When La3Ir4Zn4 (space group Immm) is calculated with r²SCAN, the unscreened plasma energy of free electrons is 3.11 eV, the least unscreened plasma energy over polarisations is 2.39 eV, the lowest plasmon is 13.29 eV, the sunlight absorbed by an opaque piece is 39 %, the daylight through a 10 nm film is 16 % and the width of hyperbolic range is 0.00 eV.
When Mo5 W2 (space group R$\bar{3}$m, no. 166) is calculated with r²SCAN, the unscreened plasma energy of free electrons is 7.70 eV, the least unscreened plasma energy over polarisations is 7.62 eV, the lowest plasmon is 10.98 eV, the sunlight absorbed by an opaque piece is 35 %, the daylight through a 10 nm film is 15 % and the width of hyperbolic range is 0.00 eV.
When Y2FeCo3Si4 (space group P-4m2) is calculated with r²SCAN, the unscreened plasma energy of free electrons is 3.67 eV, the least unscreened plasma energy over polarisations is 3.32 eV, the lowest plasmon is 17.30 eV, the plasmonic quality −ε1/ε2 at 633 nm is 0.13, the sunlight absorbed by an opaque piece is 47 % and the daylight through a 10 nm film is 40 %.
We ran r²SCAN on Ca1 Pd1 Sn3 (space group I4mm, no. 107) and found that its unscreened plasma energy of free electrons is 4.12 eV, its least unscreened plasma energy over polarisations is 3.62 eV, its lowest plasmon is 12.71 eV, its sunlight absorbed by an opaque piece is 38 %, its daylight through a 10 nm film is 17 % and its width of hyperbolic range is 0.00 eV.
We ran r²SCAN on Al17 Zn12 (space group I$\bar{4}$3m, no. 217) and found that its unscreened plasma energy of free electrons is 5.83 eV, its lowest plasmon is 14.75 eV, its plasmonic quality −ε1/ε2 at 633 nm is 2.0, its sunlight absorbed by an opaque piece is 10 %, its daylight through a 10 nm film is 8 % and its mean interband ε2 from 800 to 2500 nm is 150.
When SrGa2AlGe (space group Imm2) is calculated with r²SCAN, the unscreened plasma energy of free electrons is 5.02 eV, the least unscreened plasma energy over polarisations is 2.94 eV, the lowest plasmon is 13.27 eV, the sunlight absorbed by an opaque piece is 39 %, the daylight through a 10 nm film is 15 % and the width of hyperbolic range is 0.00 eV.
When Ir1 Pt4 U1 (space group F$\bar{4}$3m, no. 216) is calculated with r²SCAN, the unscreened plasma energy of free electrons is 3.35 eV, the plasmonic quality −ε1/ε2 at 633 nm is 0.16, the sunlight absorbed by an opaque piece is 33 %, the daylight through a 10 nm film is 14 % and the mean interband ε2 from 800 to 2500 nm is 69.
We ran r²SCAN on P3 S1 Sc8 Se4 (space group R$\bar{3}$m, no. 166) and found that its unscreened plasma energy of free electrons is 3.83 eV, its least unscreened plasma energy over polarisations is 3.06 eV, its lowest plasmon is 18.32 eV, its sunlight absorbed by an opaque piece is 56 %, its daylight through a 10 nm film is 62 % and its width of hyperbolic range is 0.30 eV.
We ran r²SCAN on Al1 B6 Sc2 (space group P6/mmm, no. 191) and found that its unscreened plasma energy of free electrons is 4.52 eV, its least unscreened plasma energy over polarisations is 3.73 eV, its lowest plasmon is 20.72 eV, its sunlight absorbed by an opaque piece is 50 %, its daylight through a 10 nm film is 47 % and its width of hyperbolic range is 0.00 eV.
When Ag2 Ti1 (space group P4/nmm, no. 129) is calculated with r²SCAN, the unscreened plasma energy of free electrons is 4.99 eV, the least unscreened plasma energy over polarisations is 4.54 eV, the lowest plasmon is 9.52 eV, the plasmonic quality −ε1/ε2 at 633 nm is 0.29, the sunlight absorbed by an opaque piece is 33 % and the daylight through a 10 nm film is 18 %.
When ZrNiAl4 (space group Cmcm) is calculated with r²SCAN, the unscreened plasma energy of free electrons is 3.25 eV, the least unscreened plasma energy over polarisations is 3.01 eV, the lowest plasmon is 16.67 eV, the sunlight absorbed by an opaque piece is 41 %, the daylight through a 10 nm film is 15 % and the width of hyperbolic range is 0.00 eV.
When Ir1 La5 Ru2 (space group I4/mcm, no. 140) is calculated with r²SCAN, the unscreened plasma energy of free electrons is 2.65 eV, the least unscreened plasma energy over polarisations is 2.49 eV, the lowest plasmon is 10.72 eV, the plasmonic quality −ε1/ε2 at 633 nm is 0.14, the sunlight absorbed by an opaque piece is 37 % and the daylight through a 10 nm film is 17 %.
When Nb1 Se1 Te1 (space group R3m, no. 160) is calculated with r2SCAN+rVV10, the unscreened plasma energy of free electrons is 1.61 eV, the least unscreened plasma energy over polarisations is 0.37 eV, the lowest plasmon is 7.49 eV, the interband onset is 0.75 eV, the sunlight absorbed by an opaque piece is 63 % and the daylight through a 10 nm film is 41 %.
We ran r²SCAN on In1 Rh2 Ti2 (space group P4/mbm, no. 127) and found that its unscreened plasma energy of free electrons is 3.69 eV, its least unscreened plasma energy over polarisations is 3.51 eV, its lowest plasmon is 12.03 eV, its sunlight absorbed by an opaque piece is 41 %, its daylight through a 10 nm film is 16 % and its width of hyperbolic range is 0.00 eV.
When Cu1 Ir1 Ni2 Sc4 (space group R$\bar{3}$m, no. 166) is calculated with r²SCAN, the unscreened plasma energy of free electrons is 4.78 eV, the lowest plasmon is 13.29 eV, the plasmonic quality −ε1/ε2 at 633 nm is 0.30, the sunlight absorbed by an opaque piece is 42 %, the daylight through a 10 nm film is 45 % and the width of hyperbolic range is 0.00 eV.
We ran r²SCAN on Hf1 Sb4 Zr3 (space group R3, no. 146) and found that its unscreened plasma energy of free electrons is 3.80 eV, its lowest plasmon is 17.45 eV, its sunlight absorbed by an opaque piece is 51 %, its daylight through a 10 nm film is 25 %, its width of hyperbolic range is 0.00 eV and its mean interband ε2 from 800 to 2500 nm is 18.
When Au4 Sn1 Zn1 (space group P2/m, no. 10) is calculated with r²SCAN, the unscreened plasma energy of free electrons is 7.19 eV, the least unscreened plasma energy over polarisations is 6.95 eV, the plasmonic quality −ε1/ε2 at 633 nm is 1.2, the sunlight absorbed by an opaque piece is 22 %, the daylight through a 10 nm film is 25 % and the width of hyperbolic range is 0.00 eV.
When LaVB4 (space group P6/mmm) is calculated with r²SCAN, the unscreened plasma energy of free electrons is 3.99 eV, the least unscreened plasma energy over polarisations is 2.62 eV, the lowest plasmon is 21.85 eV, the plasmonic quality −ε1/ε2 at 633 nm is 0.03, the sunlight absorbed by an opaque piece is 41 % and the daylight through a 10 nm film is 17 %.
When Au1 Ba1 Ga1 Sr1 (space group Amm2, no. 38) is calculated with r²SCAN, the unscreened plasma energy of free electrons is 3.14 eV, the least unscreened plasma energy over polarisations is 1.86 eV, the lowest plasmon is 8.39 eV, the plasmonic quality −ε1/ε2 at 633 nm is 0.26, the sunlight absorbed by an opaque piece is 47 % and the daylight through a 10 nm film is 43 %.
We ran r²SCAN on Hf1 Pt6 Zn1 (space group P4/mmm, no. 123) and found that its unscreened plasma energy of free electrons is 4.53 eV, its least unscreened plasma energy over polarisations is 4.26 eV, its lowest plasmon is 21.77 eV, its sunlight absorbed by an opaque piece is 41 %, its daylight through a 10 nm film is 14 % and its width of hyperbolic range is 0.00 eV.
We ran r²SCAN on Ac2 In1 Li3 Pb4 (space group P$\bar{4}$m2, no. 115) and found that its unscreened plasma energy of free electrons is 3.13 eV, its least unscreened plasma energy over polarisations is 0.66 eV, its lowest plasmon is 11.89 eV, its sunlight absorbed by an opaque piece is 45 %, its daylight through a 10 nm film is 17 % and its width of hyperbolic range is 0.54 eV.
We ran r²SCAN on P1 Pt1 Zr1 (space group P$\bar{6}$m2, no. 187) and found that its unscreened plasma energy of free electrons is 4.50 eV, its least unscreened plasma energy over polarisations is 3.98 eV, its lowest plasmon is 6.77 eV, its sunlight absorbed by an opaque piece is 52 %, its daylight through a 10 nm film is 24 % and its width of hyperbolic range is 0.00 eV.
When Nb2 Ni1 Se6 (space group C2/m, no. 12) is calculated with r2SCAN+rVV10, the unscreened plasma energy of free electrons is 1.97 eV, the least unscreened plasma energy over polarisations is 0.40 eV, the lowest plasmon is 8.84 eV, the sunlight absorbed by an opaque piece is 62 %, the daylight through a 10 nm film is 37 % and the width of hyperbolic range is 0.00 eV.
We ran r²SCAN on V4 W1 Zr1 (space group F$\bar{4}$3m, no. 216) and found that its unscreened plasma energy of free electrons is 3.02 eV, its lowest plasmon is 11.21 eV, its sunlight absorbed by an opaque piece is 37 %, its daylight through a 10 nm film is 11 % and its mean interband ε2 from 800 to 2500 nm is 46.
We ran r²SCAN on Ir1 La3 Pt1 Rh1 Sn3 (space group P$\bar{6}$, no. 174) and found that its unscreened plasma energy of free electrons is 2.90 eV, its least unscreened plasma energy over polarisations is 2.65 eV, its lowest plasmon is 13.72 eV, its sunlight absorbed by an opaque piece is 50 %, its daylight through a 10 nm film is 25 % and its width of hyperbolic range is 0.00 eV.
When Ag3 Au2 Ba1 (space group P6/mmm, no. 191) is calculated with r²SCAN, the unscreened plasma energy of free electrons is 5.64 eV, the least unscreened plasma energy over polarisations is 4.04 eV, the lowest plasmon is 3.21 eV, the width of clear window above plasmon is 0.00 eV, the plasmonic quality −ε1/ε2 at 633 nm is 0.81 and the sunlight absorbed by an opaque piece is 33 %.
We ran r²SCAN on Fe1 Ni1 (space group Pmmn, no. 59) and found that its unscreened plasma energy of free electrons is 6.46 eV, its least unscreened plasma energy over polarisations is 5.73 eV, its lowest plasmon is 12.55 eV, its plasmonic quality −ε1/ε2 at 633 nm is 0.22, its sunlight absorbed by an opaque piece is 34 % and its daylight through a 10 nm film is 19 %.
We ran r²SCAN on Au3 Pd7 Zn2 (space group Fmmm, no. 69) and found that its unscreened plasma energy of free electrons is 4.90 eV, its least unscreened plasma energy over polarisations is 4.80 eV, its plasmonic quality −ε1/ε2 at 633 nm is 0.44, its sunlight absorbed by an opaque piece is 34 %, its daylight through a 10 nm film is 28 % and its width of hyperbolic range is 0.00 eV.
We ran r²SCAN on Pt9 Ti1 Y2 (space group P4/mmm, no. 123) and found that its unscreened plasma energy of free electrons is 3.75 eV, its least unscreened plasma energy over polarisations is 3.53 eV, its lowest plasmon is 12.46 eV, its sunlight absorbed by an opaque piece is 42 %, its daylight through a 10 nm film is 12 % and its width of hyperbolic range is 0.00 eV.
We ran r²SCAN on La5 Ni4 (space group C2/m, no. 12) and found that its unscreened plasma energy of free electrons is 2.74 eV, its least unscreened plasma energy over polarisations is 2.38 eV, its lowest plasmon is 11.08 eV, its plasmonic quality −ε1/ε2 at 633 nm is 0.32, its sunlight absorbed by an opaque piece is 37 % and its daylight through a 10 nm film is 24 %.
When Co2 Ga5 Zr1 (space group I4/mmm, no. 139) is calculated with r²SCAN, the unscreened plasma energy of free electrons is 3.67 eV, the least unscreened plasma energy over polarisations is 3.06 eV, the lowest plasmon is 16.00 eV, the sunlight absorbed by an opaque piece is 47 %, the daylight through a 10 nm film is 21 % and the width of hyperbolic range is 0.00 eV.
We ran r²SCAN on N4 Ta3 Ti1 (space group Pm$\bar{3}$m, no. 221) and found that its unscreened plasma energy of free electrons is 10.35 eV, its lowest plasmon is 4.00 eV, its width of clear window above plasmon is 0.00 eV, its plasmonic quality −ε1/ε2 at 633 nm is 4.1, its sunlight absorbed by an opaque piece is 9 % and its daylight through a 10 nm film is 35 %.